Computed values

## Al$_{5}$P$_{2}$As$_{2}$Bi (R3m)
PET-OMat-S (machine-learned potential) results
lowest optical-branch frequency at the BZ center (negative for an imaginary mode): 38.65 cm⁻¹

## Hg$_{3}$Mg$_{3}$S$_{5}$Te (P3m1), fixed Cd$_{3}$Mg$_{3}$S$_{5}$Te cell
PBEsol results
lowest optical-branch frequency at the BZ center (negative for an imaginary mode): 10.33 cm⁻¹

## YGeS (P4/nmm)
MACE-MPA-0 (machine-learned potential) results
lowest optical-branch frequency at the BZ center (negative for an imaginary mode): 47.96 cm⁻¹

## GeS2 (P3121), +0.75% biaxial strain in the (0001) plane
PBEsol results
lowest optical-branch frequency at the BZ center (negative for an imaginary mode): 45.11 cm⁻¹

## In$_{3}$GaP$_{4}$ (P3m1)
r2SCAN results
lowest optical-branch frequency at the BZ center (negative for an imaginary mode): 47.13 cm⁻¹
lattice thermal conductivity at 300 K, averaged over x, y and z: 38.46 W/(m·K)
basal-plane (⊥ c) lattice thermal conductivity at T = 300 K: 40.19 W/(m·K)
c-axis component of the lattice thermal conductivity tensor at 300 K: 35.00 W/(m·K)
lattice thermal conductivity (κ$_{xx}$ + κ$_{yy}$ + κ$_{zz}$)/3 at 300 K with one isotope per element: 38.92 W/(m·K)

## PdAu2Zn2 (R-3m)
r2SCAN results
lowest optical-branch frequency at the BZ center (negative for an imaginary mode): 92.08 cm⁻¹

## K$_{6}$Cd$_{3}$O (C2/m)
MACE-MPA-0 (machine-learned potential) results
lowest optical-branch frequency at the BZ center (negative for an imaginary mode): 21.54 cm⁻¹

## triclinic CaGe$_{2}$O$_{5}$, +2% equibiaxial strain in (100), other strain components zero
r2SCAN results
lowest optical-branch frequency at the BZ center (negative for an imaginary mode): 95.53 cm⁻¹

## RuSbAs (Pmn2$_{1}$), fixed NiSbAs cell
PET-OMat-S (machine-learned potential) results
lowest optical-branch frequency at the BZ center (negative for an imaginary mode): 73.49 cm⁻¹

## SnCl$_{3}$Br (Pmn2$_{1}$), under an applied pressure of 4.5 GPa
HSE06+D3 results
lowest optical-branch frequency at the BZ center (negative for an imaginary mode): 42.90 cm⁻¹

## bismuth antimonate (I4$_{1}$/a)
LDA results
lowest optical-branch frequency at the BZ center (negative for an imaginary mode): 59.96 cm⁻¹

## CrZrCN (R3m)
HSE06 results
remark: not the ground state
lowest optical-branch frequency at the BZ center (negative for an imaginary mode): 184.7 cm⁻¹

## Hf$_{3}$TiRh$_{2}$ (P4mm)
PET-OMat-S (machine-learned potential) results
lowest optical-branch frequency at the BZ center (negative for an imaginary mode): 59.84 cm⁻¹

## Cs$_{3}$Rb$_{5}$S$_{4}$ (Pm)
r2SCAN results
lowest optical-branch frequency at the BZ center (negative for an imaginary mode): 27.35 cm⁻¹
one-third of the trace of the high-frequency dielectric tensor: 3.423
long-wavelength refractive index n$_{∞}$ averaged over polarisation directions: 1.850

## CaLaRhCu (Amm2)
PBEsol results
lowest optical-branch frequency at the BZ center (negative for an imaginary mode): 78.87 cm⁻¹

## Lu$_{3}$AgO$_{6}$ (P-1)
SevenNet-l3i5 (machine-learned potential) results
lowest optical-branch frequency at the BZ center (negative for an imaginary mode): 87.23 cm⁻¹

## Ti$_{2}$Pt$_{2}$GePb (R3m)
LDA results
lowest optical-branch frequency at the BZ center (negative for an imaginary mode): 73.43 cm⁻¹

## MgHg2Se3 (P63mc)
r2SCAN results
lowest optical-branch frequency at the BZ center (negative for an imaginary mode): 15.70 cm⁻¹
lattice thermal conductivity at 300 K, averaged over x, y and z: 0.917 W/(m·K)
basal-plane (⊥ c) lattice thermal conductivity at T = 300 K: 1.129 W/(m·K)
lattice thermal conductivity (κ$_{xx}$ + κ$_{yy}$ + κ$_{zz}$)/3 at 300 K with one isotope per element: 0.928 W/(m·K)

## PdGeS$_{4}$ (C2/m)
r2SCAN+D3(BJ) results
lowest optical-branch frequency at the BZ center (negative for an imaginary mode): 134.0 cm⁻¹

## CaZn3O4 (P-4m2)
MACE-MPA-0+D3(BJ) (machine-learned potential) results
lowest optical-branch frequency at the BZ center (negative for an imaginary mode): 77.17 cm⁻¹

## CaMgPt2Al (I-4m2)
PBEsol results
lowest optical-branch frequency at the BZ center (negative for an imaginary mode): 94.29 cm⁻¹

## TiAgF$_{6}$ (P-1), +1.5% equibiaxial strain in (001), other strain components zero
MACE-MPA-0 (machine-learned potential) results
lowest optical-branch frequency at the BZ center (negative for an imaginary mode): 37.51 cm⁻¹

## L12 TiPd$_{3}$ (Pm-3m), -2% biaxial strain parallel to (001)
WC results
lowest optical-branch frequency at the BZ center (negative for an imaginary mode): 138.6 cm⁻¹

## MnCr$_{2}$SiSe$_{6}$ (R3)
MACE-MPA-0 (machine-learned potential) results
lowest optical-branch frequency at the BZ center (negative for an imaginary mode): 85.57 cm⁻¹